Computed values

SnGe7Si2 (R3m); PET-MAD-S 1.6 (machine-learned potential); cell volume (hexagonal axes): 704.7 Å³; number of atoms in the cell: 30; volume per atom: 23.49 Å³
Zn2AsI (I-42d); vdW-DF-C09; unit cell volume (16 atoms): 441.8 Å³
Na3Sc2InS6 (sodium scandium indium sulfide) (C2/m); r²SCAN; unit-cell volume: 490.6 Å³; number of formula units Z: 2
C12H8Br2FeN4 (Pnnm); r2SCAN+rVV10; conventional cell volume: 684.7 Å³; number of formula units Z: 2
W2As3 (tungsten arsenide) (C2/m); r²SCAN; unit cell volume: 349.6 Å³; number of atoms in the cell: 20
Li2LaNpTe4 (P2/m); r2SCAN+rVV10; volume of the conventional unit cell: 245.7 Å³; number of atoms in the cell: 8; volume per atom: 30.71 Å³
Ba3Bi4O12 (barium bismuth oxide) (P4/mmm); PBE0; unit cell volume: 308.8 Å³; number of atoms in the cell: 19
TlMgMnCl5 (C2/c); r2SCAN+U+rVV10; unit cell volume (Z = 4): 836.5 Å³; volume per atom: 26.14 Å³
MgHfN2 (magnesium hafnium nitride) (I41/amd); r²SCAN; conventional cell volume: 178.4 Å³; number of atoms in the cell: 16
ZnPdPtSi2 (zinc palladium platinum silicide) (C2); r2SCAN+SOC; cell volume (Z = 2): 160.1 Å³
SmNiRuGe2 (samarium nickel ruthenium germanide) (I-4m2); r²SCAN; unit cell volume (Z = 2): 175.4 Å³
Al3BAs4 (Cm); PET-MAD-S 1.6 (machine-learned potential); unit cell volume: 327.2 Å³; number of atoms in the cell: 16